Calculated properties

With r²SCAN, we obtain for Ni2Cu7 [P-31m] a conventional cell volume of 100.4 Å³ and a number of formula units Z of 1. With PBE, we obtain for Ge1 P4 Si2 Sn1 [I4̄, tetragonal] a unit cell volume of 344.2 Å³ and a number of formula units Z of 2. With r²SCAN, we obtain for VMoCoAgZnSi [P-1] a volume of the unit cell (72 atoms) of 967.7 Å³ and a volume per atom of 13.44 Å³. With PBEsol, we obtain for 2H-BaMnO3 [P63/mmc] (remark: not the ground state) a cell volume V (10 atoms) of 135.2 Å³ and a volume per atom of 13.52 Å³. With EAM (force field), we obtain for Ag1 Al1 Zr1 [Cmcm, orthorhombic] (remark: doubtful: it relaxed to a cell whose proportions differ from the given one's by over 8%) a volume of the unit cell of 231.5 Å³ and a number of formula units Z of 4. Calculations on Cl2 H1 Mg1 Na1 [P2/m, monoclinic] with PBE+D3(BJ) yield a unit cell volume of 89.73 Å³ and a number of formula units Z of 1. Calculations on Ag3 As2 Cs3 [R3̄m, rhombohedral] with r²SCAN yield a unit cell volume (hexagonal axes, 24 atoms) of 802.7 Å³. Calculations on Ge4 S2 Se1 Te1 [C2/m, monoclinic] with r²SCAN yield a cell volume V of 351.8 Å³ and a number of atoms in the cell of 16. With r²SCAN, we obtain for Ga7Al4As11 [P3m1] a cell volume of 501.6 Å³, a number of formula units Z of 1 and a volume per atom of 22.80 Å³. With HSE06, we obtain for CsNaPdH2 [R3m] a volume of the conventional unit cell (hexagonal axes) of 399.1 Å³ and a number of formula units Z of 3. Calculations on Cu1 La1 Pt2 Se4 [P4₂/mmc, tetragonal] with r2SCAN+rVV10 yield a cell volume V of 347.4 Å³ and a number of atoms in the cell of 16. Calculations on ordered InP₀.₄As₀.₆ [Imm2, orthorhombic] with PET-OMat-S+D3(BJ) (machine-learned potential) yield a cell volume V of 546.5 Å³ and a number of atoms in the cell of 20.